Computed values

Task: estimate the r2SCAN meta-GGA result for a UFeSe3(010) slab (Cmcm, No. 63) (terminated by a half-occupied layer of Fe, with Se beneath, from the bulk band edges).
Answer: surface ionization potential (IP) 5.68 eV

Task: estimate the HSE06 hybrid DFT result for a Bi2Ca2Sr(0001) slab (P-3m1, No. 164) (Ca-terminated, with Bi beneath, from the bulk band edges).
Answer: surface ionization potential (IP) 3.17 eV

Task: estimate the HSE06 hybrid DFT result for the (001) surface of NaOH (P21/m) (ending in H over O, from the bulk band edges).
Answer: surface ionization potential (IP) 5.00 eV

Task: estimate the r2SCAN meta-GGA result for a HfSr2GeO6(001) slab (P4/mmm, No. 123) (HfO2-terminated, with SrO beneath, from the bulk band edges).
Answer: surface ionization potential (IP) 5.37 eV

Q: What does r2SCAN meta-GGA give for an IrAc6O12(0001) slab (R-3, No. 148)?
A: The surface ionization potential (IP) is 4.67 eV.

Q: What does r2SCAN meta-GGA give for a Cu2YO4(110) slab (I41/a, No. 88) (O-terminated, with Y beneath, from the bulk band edges)?
A: The surface ionization potential (IP) is 5.22 eV.

Task: estimate the r2SCAN meta-GGA result for a (100) film of silver nickel oxide (AgNiO2) (thickness: approx. 10 Å, indexing: ordered cell) (remark: doubtful).
Answer: ionization potential (IP) 5.40 eV

Task: estimate the r2SCAN meta-GGA result for a phenakite-type lithium orthomolybdate(21-31) slab.
Answer: surface ionization potential (IP) 7.26 eV

Task: estimate the HSE06 hybrid DFT result for a MgCa4Te5(10-110) slab (R-3m, No. 166) (MgCa4Te5-terminated, with MgCa4Te5 beneath, from the bulk band edges).
Answer: surface ionization potential (IP) 4.89 eV

Task: estimate the HSE06 hybrid DFT result for a Sn3BaO4(21-30) slab (P-62c, No. 190) (terminated by Sn (out of Sn2O2), with Sn, 2 O, Sn (out of BaSnO), 2 O, 2 Sn (out of Sn2O2), Sn and BaO beneath, from the bulk band edges).
Answer: surface ionization potential (IP) 5.25 eV

Q: What does HISS give for a Sn2Pb5Se7(010) slab (C2/m, No. 12) (13.4 Å slab)?
A: The surface ionization potential (IP) is 4.65 eV.

Q: What does HSE06 hybrid DFT give for a (001)-oriented surface of bismuth indate (BiInO3) (Pnma, No. 62) (terminated by 2 O, with O beneath, from the bulk band edges)?
A: The surface ionization potential (IP) is 6.20 eV.

Q: What does r2SCAN+SOC give for a Ta2Se3(110) slab (P21/m, No. 11) (8.9 Å slab)?
A: The surface ionization potential (IP) is 3.71 eV.

Q: What does r2SCAN+rVV10 give for a SnTlPS4(100) slab (Pna21, No. 33) (terminated by 2 S, with P beneath, from the bulk band edges)?
A: The surface ionization potential (IP) is 5.64 eV.

Task: estimate the r2SCAN+U result for a ScNi2SbO6(11-20) slab (R3, No. 146) (O-terminated, with O, O and Ni2ScSb beneath, from the bulk band edges).
Answer: surface ionization potential (IP) 7.25 eV

Q: What does r2SCAN+D3(BJ)-ATM give for a Cd2Mg2S3Se(010) slab (Cm, No. 8) (8.2 Å slab)?
A: The surface ionization potential (IP) is 6.39 eV.

Q: What does r2SCAN meta-GGA give for a (100)-oriented surface of argyrodite (Ag8GeS6)?
A: The surface ionization potential (IP) is 5.53 eV.

Task: estimate the HSE06 hybrid DFT result for a spinel Cr4FeCuS8(110) slab (terminated by a half-occupied layer of Cr2S4, with CuFeCr2S4 beneath, from the bulk band edges).
Answer: surface ionization potential (IP) 6.11 eV

Q: What does r2SCAN+U give for a Co3Sb4O6F6(10-11) slab (R3, No. 146) (terminated by F (out of OF), with F beneath, from the bulk band edges)?
A: The surface ionization potential (IP) is 6.68 eV.

Task: estimate the HSE06 hybrid DFT result for the (010) surface of Y2Se3 (Fddd) (ending in Y2Se3 over Y2Se3, from the bulk band edges).
Answer: surface ionization potential (IP) 5.82 eV

Q: What does HSE06 hybrid DFT give for an In2MgF4(110) slab (C2/c, No. 15) (In-terminated, with F beneath, from the bulk band edges)?
A: The surface ionization potential (IP) is 4.23 eV.

Q: What does r2SCAN meta-GGA give for a (001)-oriented surface of dicalcium diborate (Ca2B2O5) (P212121, No. 19) (O-terminated, with Ca beneath, from the bulk band edges)?
A: The surface ionization potential (IP) is 6.29 eV.

Q: What does r2SCAN+rVV10 give for the (152) surface of Mg2CdZn2Se5 (Imm2) (ending in Mg2CdZn2Se5 over Mg2CdZn2Se5, from the bulk band edges)?
A: The surface ionization potential (IP) is 5.99 eV.

Q: What does r2SCAN+rVV10 give for a NbTeI3(010) slab (P2/c, No. 13)?
A: The surface ionization potential (IP) is 5.29 eV.